DFT results

compound, space group, theory, remark, result
HfZr2NbSi4, Pmm2, PET-OMat-S (machine-learned potential), -, unit-cell volume 140.7 Å³; number of formula units Z 1
Ca3W2As6, I4/mmm, rev-vdW-DF2, -, volume of the unit cell (Z = 2) 546.4 Å³
AgHgNO3, P21/m, HSE06+D3, -, cell volume (12 atoms) 193.8 Å³
Cr2IrPt5, Cmmm, PBE, -, cell volume (Z = 2) 236.8 Å³; volume per atom 14.80 Å³
CaPd3C, Pm-3m, r2SCAN, -, volume of the conventional unit cell 76.55 Å³; number of atoms in the cell 5
V4O9, Pnma, r2SCAN, -, unit cell volume (52 atoms) 602.0 Å³
AlIn5As6, Cm, PET-OMAD-S (machine-learned potential), -, cell volume (Z = 2) 654.6 Å³
In3GaAl3As7, R3m, PBEsol, -, conventional cell volume (hexagonal axes) 1051 Å³; number of atoms in the cell 42
Cs3Rb3Cl3IBr2, Cmm2, SevenNet-0 (machine-learned potential), -, conventional cell volume (24 atoms) 925.2 Å³; volume per atom 38.55 Å³
Mg2LaSi2, P4/mmm, WC, -, cell volume 107.1 Å³; number of formula units Z 1
InSnBi, P3m1, LDA, -, cell volume V (3 atoms) 82.93 Å³
YRh3B2, P6/mmm, PBEsol, -, volume of the conventional unit cell 77.17 Å³; number of formula units Z 1; volume per atom 12.86 Å³
Ag5AuIn2, C222, PET-OMat-S (machine-learned potential), -, unit cell volume (Z = 2) 304.2 Å³
Pt2Al3, P-3m1, PBE, -, unit cell volume (5 atoms) 81.44 Å³
MoW3Cr9, R3m, HSEsol, -, cell volume V (hexagonal axes) 483.7 Å³; number of formula units Z 3; volume per atom 12.40 Å³
In3GaAlSb5, R3m, HSE12s+SOC, -, unit cell volume (hexagonal axes) 977.2 Å³; number of formula units Z 3
Ca2RuCuZn6, C2/m, PBEsol, -, conventional cell volume 386.1 Å³; number of atoms in the cell 20
SrZn2N2, P-3m1, r2SCAN, -, unit-cell volume 67.10 Å³; number of formula units Z 1
PtAg2, P-3m1, r2SCAN, -, cell volume V (Z = 1) 48.96 Å³
In3Al2AsN2P2, Cm, HSE06, -, conventional cell volume 382.9 Å³; number of formula units Z 2
WCo3Si5, I-4m2, HSE06, -, unit cell volume 234.2 Å³; number of atoms in the cell 18
BaSrZrTiO6, Pmmm, PBEsol, -, volume of the unit cell 133.1 Å³; number of formula units Z 1; volume per atom 13.31 Å³
Ca2PdNiZn, Imm2, HSE06, -, volume of the unit cell 206.2 Å³; number of formula units Z 2
Ti9Nb, P-6m2, r2SCAN, -, unit cell volume 174.1 Å³; number of atoms in the cell 10; volume per atom 17.41 Å³
YHf2N2, R-3m, r2SCAN, -, "unit cell volume (hexagonal axes, Z = 3) 226.6 Å³"
Ca2Bi2Te5, P-3m1, r2SCAN+rVV10, -, cell volume V 304.7 Å³; number of formula units Z 1
CoNi2Al3, P4/mmm, LDA, doubtful, unit-cell volume 135.3 Å³; number of formula units Z 2; volume per atom 11.28 Å³
AuInSn, F-43m, PBEsol, -, cell volume V (Z = 4) 287.7 Å³
Ba2SbCl, R-3m, HSEsol, -, volume of the unit cell (hexagonal axes) 465.1 Å³; number of atoms in the cell 12; volume per atom 38.76 Å³
Pb3(B3O7)(NO3), Pnma, optB86b-vdW, -, unit cell volume 924.1 Å³; number of formula units Z 4
HfTaTiO6, Imm2, SevenNet-0 (machine-learned potential), -, unit cell volume (18 atoms) 185.6 Å³
Sc2Cr3O6(O2)3, P1, r2SCAN, -, unit cell volume 351.2 Å³; number of atoms in the cell 34